First-principles data

rhombohedral CuPt₄ (space group R3̄m, rhombohedral) was studied in r2SCAN, where its volume per atom equals 14.6 Å^3/atom.
A random alloy of Bi2S1.875Se1.125 (space group Pnma) was studied in r2SCAN+rVV10, where its volume per atom equals 26.4 Å^3/atom.
orthorhombic PtCuNb₁₆ (space group Cmmm, orthorhombic) (+2.4% biaxial strain in the (010) plane) was studied in r2SCAN+D3(BJ), where its volume per atom equals 17.5 Å^3/atom.
Within r2SCAN, hexagonal BaHSI (space group P6₃mc, hexagonal) is found to have a volume per atom of 34.1 Å^3/atom.